DFT results

| Crystal | Space group | Method | Result |
|---|---|---|---|
| Zr6InSi | P-6m2 | r2SCAN | unit cell volume 169.6 Å³; number of atoms in the cell 8 |
| Zn2WGeO6 | R3 | PBE | unit cell volume (hexagonal axes) 375.3 Å³; number of atoms in the cell 30 |